rhombohedral Ir1 Ni1 Ru2 Si8 (R3m, rhombohedral) by DFT-PBE → unit cell volume (hexagonal axes, 36 atoms) 534.9 Å³
ilmenite-type CaPbO3 by DFT-PBEsol → volume of the conventional unit cell (hexagonal axes) 431.1 Å³, number of atoms in the cell 30